Calculated properties

With r²SCAN, we obtain for BaEu₅Ca₂Mg₄ (#139) (remark: doubtful: the cell and its end members may not have kept one structure) an alloy formation enthalpy from the P4/mmm parent compounds Ba₃CaMg₂ and Eu₃CaMg₂ of 11.40 meV per atom.
With r²SCAN, we obtain for MgPtZn (P-62m) an interband part of Im ε(ω) at a photon energy of 3 eV of 9.5 and an interband part of Im ε(ω) at a photon energy of 5 eV of 4.9.
Calculations on TbHoCl₃ (#12) with r²SCAN+rVV10 (remark: 4f levels left out) yield a convex hull distance ΔE_hull of 0.0 meV per atom and a crystallographic density D_x of 5.66 g/cm³.
Calculations on t-zirconium oxide (uniaxial strain ε = -2% along [001]) with r²SCAN yield an average Poisson strain of 0.221 %.